Calculated properties

crystal & case & method & remark & result & experimental value \\
\hline
AuCu on InAlAs2(001) & - & r²SCAN with HSE06 band edges & this method failed its lab check & electron barrier height 0.67 eV; hole barrier height 0.69 eV & - \\
Ti$_{0.6}$La$_{0.4}$O$_{1.8}$ on GaN & - & r²SCAN with hybrid band edges & a learned potential made the glass; this method failed a lab check: barrier for electrons & electron injection barrier 1.083 eV & - \\
Ni(111)/diamond-type C(001) stack & - & r²SCAN+rVV10 with HSE06 band edges & - & electron barrier height 4.32 eV & Ni on C (diamond): Schottky barrier for electrons 4.3 eV (film, (111) face, P-doped, oxygen-terminated surface, approximate, same for other metals) \\
Y_Ti at the C49-TiSi$_2$(131)/Si(111) interface & 1.3×10¹⁴/cm² & HSE06 & an idealized interface; the same calculation in r2SCAN failed its lab check & Schottky barrier height for electrons 0.77 eV; p-type SBH 0.38 eV & - \\
TiSi(001)/ScF$_3$(110) interface & - & r²SCAN+rVV10 with HSE06 band edges & this method failed a lab check: a barrier's change between two metals on one substrate & electron barrier height 1.62 eV; hole barrier height 7.18 eV & - \\
Pd(111)/TeO$_2$(101) interface & - & r²SCAN+rVV10 with HSE06 band edges & this method failed a lab check: a barrier's change between two metals on one substrate & electron barrier height 1.91 eV; hole barrier height 2.21 eV & - \\
Cl as an interstitial at the interface of NiSi2(111) on Si(111), type B & 1.95×10¹⁴ per cm² & HSE06 & another sort of site lies lower; an idealized interface; the same calculation in r2SCAN failed its lab check & Schottky barrier height for electrons 0.25 eV; p-type SBH 0.90 eV & - \\
TiAl(101)/MgO(001) stack & - & r²SCAN+rVV10 with HSE06 band edges & - & electron barrier height 2.94 eV & - \\
c-BN(001)/LaSe interface & - & r²SCAN with HSE06 band edges & this method failed its lab check & electron barrier height 3.43 eV; hole barrier height 2.35 eV & - \\
NiAs(10-10)/Cs$_2$O(0001) interface & - & r²SCAN+rVV10 with HSE06 band edges & this method failed a lab check: a barrier's change between two metals on one substrate & electron barrier height 1.68 eV; hole barrier height 0.59 eV & - \\
Ni(111)/InTaO$_4$(−111) stack & - & r²SCAN+rVV10 with HSE06 band edges & - & electron barrier height 2.06 eV & - \\
diamond(100)/NiGa interface & - & r²SCAN with HSE06 band edges & this method failed its lab check & electron barrier height 4.74 eV; hole barrier height 0.56 eV & - \\
monolayer WS2 on Re(0001) & - & r²SCAN+rVV10 with HSE06 band edges & this method failed a lab check: a barrier's change between two contacts, against spectra & electron barrier height 0.639 eV; hole barrier height 1.43 eV & - \\
AlN(0001)/CaAg interface & - & r²SCAN with HSE06 band edges & this method failed its lab check & electron barrier height 2.15 eV; hole barrier height 3.46 eV & - \\
W(100)/1L SnSe & - & r²SCAN+rVV10 with HSE06 band edges & the sheet didn't stay whole; this method failed a lab check: a barrier's change between two contacts, against spectra & electron barrier height 0.779 eV; hole barrier height 0.767 eV & - \\
Ir$_3$Ge$_7$(110)/BeSe(110) interface & - & r²SCAN+rVV10 with HSE06 band edges & this method failed a lab check: a barrier's change between two metals on one substrate & electron barrier height 1.77 eV; hole barrier height 1.57 eV & - \\
N-terminated diamond(100)/SrSi interface & - & r²SCAN with HSE06 band edges & this method failed its lab check & electron barrier height 3.38 eV; hole barrier height 1.92 eV & - \\
Si(110)/CoSi interface, with Ag segregated at the interface & - & r²SCAN with HSE06 band edges & this method failed its lab check & electron barrier height 0.64 eV; hole barrier height 0.48 eV & - \\
hexagonal La(0001)/BaF$_2$(111) interface & - & r²SCAN+rVV10 with HSE06 band edges & this method failed a lab check: a barrier's change between two metals on one substrate & electron barrier height 1.52 eV; hole barrier height 7.31 eV & - \\
6H-SiC(0001)/TaV$_2$ interface & - & r²SCAN with HSE06 band edges & this method failed its lab check & electron barrier height 1.14 eV; hole barrier height 1.77 eV & - \\
Ru(0001)/Ag$_2$GeO$_3$(010) interface & - & r²SCAN+rVV10 with HSE06 band edges & this method failed a lab check: a barrier's change between two metals on one substrate & electron barrier height -0.0148 eV; hole barrier height 1.25 eV & - \\
V$_2$GaC(10-10)/AlInAs$_2$(100) [zincblende (110)] interface & - & r²SCAN+rVV10 with HSE06 band edges & this method failed a lab check: a barrier's change between two metals on one substrate & electron barrier height 0.437 eV; hole barrier height 0.961 eV & - \\
BP(110)/Li interface & - & r²SCAN with HSE06 band edges & this method failed a lab check: a barrier's change between two contacts on one III–V crystal; this method failed a lab check: a barrier's change between two nitrides or other such compounds on Si or Ge & electron barrier height 1.15 eV; hole barrier height 0.793 eV & - \\
Nb$_2$Se(100)/BaSnO$_3$(110) interface & - & r²SCAN+rVV10 with HSE06 band edges & this method failed a lab check: a barrier's change between two metals on one substrate & electron barrier height -0.726 eV; hole barrier height 3.31 eV & - \\
P-6m2 WC(10-10) on Fm-3m LaP(100) & - & r²SCAN+rVV10 with HSE06 band edges & this method failed a lab check: a barrier's change between two metals on one substrate & electron barrier height -0.45 eV; hole barrier height 0.52 eV & - \\
ZnO(10-10)/ZrSi$_2$ interface & - & r²SCAN with HSE06 band edges & this method failed its lab check & electron barrier height -0.37 eV; hole barrier height 2.87 eV & - \\
Pd$_7$Se$_2$(001)/MgAl$_2$O$_4$(110) interface & - & r²SCAN+rVV10 with HSE06 band edges & this method failed a lab check: a barrier's change between two metals on one substrate & electron barrier height 3.71 eV; hole barrier height 3.56 eV & - \\
c-BN(110)/TiIr$_3$ interface & - & r²SCAN with HSE06 band edges & this method failed its lab check & electron barrier height 3.22 eV; hole barrier height 2.56 eV & - \\
YbHg(110)/cubic ZnS(110) interface & - & r²SCAN+rVV10 with HSE06 band edges & this method failed a lab check: a barrier's change between two metals on one substrate & electron barrier height 1.23 eV; hole barrier height 2.17 eV & - \\
Si(110)/Sr$_5$Si$_3$ interface, with Pt segregated at the interface & - & r²SCAN with HSE06 band edges & this method failed its lab check & electron barrier height 0.72 eV; hole barrier height 0.40 eV & - \\
InP(110)/TiGe$_2$ interface & - & r²SCAN with HSE06 band edges & this method failed a lab check: a barrier's change between two contacts on one III–V crystal; this method failed a lab check: a barrier's change between two nitrides or other such compounds on Si or Ge & electron barrier height 0.19 eV; hole barrier height 1.14 eV & - \\
YPd$_3$(110)/Mg$_2$Ge(110) interface, fit 3 & - & r²SCAN+rVV10 with HSE06 band edges & this method failed a lab check: a barrier's change between two metals on one substrate & electron barrier height 0.253 eV; hole barrier height 0.168 eV & - \\